| formula | space group | case | theory | remark | result |
|---|---|---|---|---|---|
| SnSe(100) (Pnma) with a TiSi2(001) (Fddd) overlayer | - | - | r²SCAN+rVV10 | - | minimum atom–atom distance between film and substrate 2.58 Å; dipole potential step across the interface -0.0848 eV |
| orthorhombic AsCaNa3Sb2Sr2 | Amm2, #38 | - | DFT-PBEsol | doubtful | ε_∞ (isotropic average) 9.507; long-wavelength refractive index n_∞ averaged over polarisation directions 3.083 |
| monoclinic CsKO5Rb2Sb2 | Cm, #8 | - | DFT-r2SCAN | - | energy above the hull (EAH) 14 meV atom⁻¹; E_coh per atom 3.67 eV atom⁻¹; ρ_calc 4.16 g/cc; SOC-corrected formation energy -1.640 eV atom⁻¹ |
| hexagonal BCo4Tb | P6/mmm, #191 | - | DFT-r2SCAN | - | 450 nm reflectance 53 %; 550 nm reflectance 58 %; 633 nm reflectance 61 %; 650 nm reflectance 62 % |
| tetragonal Mg2RhZn6 | P4_2/mnm, #136 | - | DFT-r2SCAN | - | V_zz at the Mg nucleus 0.66 ×10²¹ V/m²; asymmetry parameter of the electric field gradient at Mg 0.63; abs(C_Q) for Mg 3.18 MHz; highest zero-field quadrupole resonance frequency of the Mg nuclei 0.893 MHz |
| GeSi3C4 | P63mc | - | r²SCAN+rVV10 | - | modulus of rigidity (G) 190 GPa; Young's modulus (Y) 444 GPa |
| glassy Si0.167C0.833:H (22 at.% H, ρ = 2.106 g/cm³) | - | - | r²SCAN+rVV10 | a learned potential made the glass | constant-volume specific heat (harmonic approximation, 100 K) 0.204 J/(g K); constant-volume specific heat (harmonic approximation, 150 K) 0.371 J/(g K); constant-volume specific heat (harmonic approximation, 200 K) 0.539 J/(g K); constant-volume specific heat (harmonic approximation, 250 K) 0.699 J/(g K); constant-volume specific heat (harmonic approximation, 300 K) 0.848 J/(g K); constant-volume specific heat (harmonic approximation, 400 K) 1.10 J/(g K) |
| cubic C4Hf3Nb | Pm-3m, #221 | - | DFT-PBEsol | - | lowest zone-center optical phonon frequency (negative if imaginary) 159.7 cm⁻¹; e-ph coupling constant 0.419; electronic MFP λ_e (T = 300 K) 9.108 nm |
| monoclinic Ba7O72SrTe8W16 | Cm, #8 | - | DFT-r2SCAN | - | net magnetic moment μ 0.0 μB per atom |
| δ-Al3Pd2 | - | +3.38% shear strain between [0001] and [11-20] | HSE12 | - | near-Fermi-level density of states (DOS, window half-width ≈ 0.2 eV) 0.183 states/eV per atom |
| orthorhombic MoPt4V | Pmmm, #47 | - | DFT-r2SCAN | - | absolute local spin moment on V including SOC 1.12 μ_B |
| hexagonal Al3Cu2FeTi3 | P-62m, #189 | - | DFT-r2SCAN | - | real dielectric function ε_1(633 nm) -3.1; imaginary part of the dielectric function at 633 nm 25 |